{"formula": "Hf2SnSb3", "sg": "P-4m2", "xc": "r2SCAN+rVV10", "magnetic moment [μB/formula unit]": 0.00}
{"formula": "YHf3N4 (yttrium hafnium nitride)", "sg": "Cmmm, no. 65", "xc": "r2SCAN", "net magnetic moment [μB/formula unit]": 0.00}
{"formula": "BiTi2O6", "sg": "C2/c", "xc": "r2SCAN+rVV10", "magnetic moment [μB per formula unit]": 0.00}
{"formula": "wurtzite LiF", "sg": "P63mc", "xc": "PBE0", "total magnetic moment [μB per formula unit]": 0.00}
{"formula": "NaOH·H2O", "sg": "Pbca", "xc": "r2SCAN", "M_tot [μB per formula unit]": 0.00}
{"formula": "BaY2MnO5", "sg": "Immm", "xc": "PBEsol", "remark": "another spin order may be lower", "net moment per formula unit [μB]": 4.12}
{"formula": "RhCo3Ni2", "sg": "Pm", "xc": "PBEsol", "remark": "doubtful: it relaxed to a cell whose proportions differ from the given one's by over 8%; another spin order may be lower", "magnetic moment [μB per formula unit]": 7.17}
{"formula": "YbVO4", "sg": "I41/amd", "xc": "HSE06", "net moment [μB/formula unit]": 1.00}
{"formula": "U2TlSe6 (uranium thallium selenide)", "sg": "Immm, no. 71", "xc": "PBEsol", "remark": "other calculations of this phase find no net moment", "total magnetic moment [μB/formula unit]": 3.50}
{"formula": "TaRuCoAl intermetallic", "sg": "Pmmm, no. 47", "xc": "LDA", "magnetic moment [μB per formula unit]": 0.31}
{"formula": "Ca3Ti2VO9 (calcium titanium vanadium oxide)", "sg": "Cmcm, no. 63", "xc": "PBE+U", "remark": "another spin order may be lower", "total spin moment per formula unit [μB]": 1.01}
{"formula": "ZnIn2S4", "sg": "Imma", "xc": "PBE", "total spin moment [μB/formula unit]": 0.00}
{"formula": "MgHf3S6 (magnesium hafnium sulfide)", "sg": "C2/m, no. 12", "xc": "PBEsol", "total magnetic moment per formula unit [μB]": 0.00}
{"formula": "SrYFe2O5 (strontium yttrium iron oxide)", "sg": "P4/mmm, no. 123", "xc": "HISS", "remark": "other calculations of this phase find no net moment", "net moment [μB/formula unit]": 9.0}
{"formula": "CoIr intermetallic", "sg": "P-3m1, no. 164", "xc": "PBEsol", "remark": "other calculations of this phase find no net moment", "magnetic moment [μB per formula unit]": 1.62}
{"formula": "CdGe4As2", "sg": "I41/amd, no. 141", "xc": "r2SCAN", "total magnetic moment per formula unit [μB]": 0.00}
{"formula": "RbBO2", "sg": "Fd-3m, no. 227", "xc": "LDA", "magnetic moment per formula unit [μB]": 0.00}
{"formula": "WMo2O8 (tungsten molybdenum oxide)", "sg": "Cmmm, no. 65", "xc": "r2SCAN+rVV10", "remark": "the magnetic order is undecided", "magnetic moment per formula unit [μB]": 0.65}
{"formula": "Sc6CuIn5 intermetallic", "sg": "Cmmm, no. 65", "xc": "r2SCAN", "total spin moment per formula unit [μB]": 0.00}
{"formula": "LiBa3RuO6 (lithium barium ruthenium oxide)", "sg": "R-3c, no. 167", "xc": "r2SCAN", "total magnetic moment [μB per formula unit]": 0.00}
{"formula": "D019 Ni3Sn", "xc": "r2SCAN", "magnetic moment [μB/formula unit]": 0.00}
{"formula": "Cu2TeSe3", "sg": "Cc, no. 9", "xc": "HSE06+D3", "M_tot [μB per formula unit]": 0.00}
{"formula": "KCo2Se2 (potassium cobalt selenide)", "sg": "I4/mmm, no. 139", "xc": "PBEsol", "total magnetic moment per formula unit [μB]": 1.9}
{"formula": "BaSnGe (barium tin germanide)", "sg": "P3m1, no. 156", "xc": "r2SCAN", "magnetic moment [μB/formula unit]": 0.00}
{"formula": "CaMnAgGe2 (calcium manganese silver germanide)", "sg": "F222, no. 22", "xc": "optB88-vdW", "remark": "another spin order may be lower", "net moment [μB/formula unit]": 3.74}
{"formula": "Ba2MgSb2 (barium magnesium antimonide)", "sg": "Pmmn, no. 59", "xc": "r2SCAN", "net moment [μB/formula unit]": 0.00}
{"formula": "Zr7TiO8Se8", "sg": "R3, no. 146", "xc": "r2SCANh", "net magnetic moment [μB/formula unit]": 0.00}
{"formula": "Fe8Ti3O18", "sg": "C2/m", "xc": "r2SCAN+U", "net magnetic moment [μB/formula unit]": 0.00}
{"formula": "PON", "sg": "C2, no. 5", "xc": "r2SCAN", "total magnetic moment per formula unit [μB]": 0.00}
{"formula": "CoRu", "sg": "Pm-3m", "xc": "PBE", "remark": "another spin order may be lower", "total magnetic moment [μB/formula unit]": 1.75}
{"formula": "Ca2Mn3As2O2", "sg": "I-4m2, no. 119", "xc": "PBEsol", "remark": "another spin order may be lower", "net magnetic moment [μB/formula unit]": 3.74}
{"formula": "Cu2VO5 (copper vanadium oxide)", "sg": "C2/m, no. 12", "xc": "r2SCAN+U", "remark": "the magnetic order is undecided", "net moment per formula unit [μB]": 1.00}